Computed values

We ran DFT-r2SCAN on A15 V₃Ir in Pm3̄n, cubic and found that its unscreened Drude ħω_p is 3.97 eV, its energy of the lowest plasmon mode is 10.73 eV, its quasi-static Q_LSPR (−ε_1/ε_2) at 633 nm is 0.11, its solar energy absorption of an opaque layer is 34 %, its visible light transmittance of a 10 nm film is 11 % and its average interband contribution to Im(ε) in the 800–2500 nm range is 61.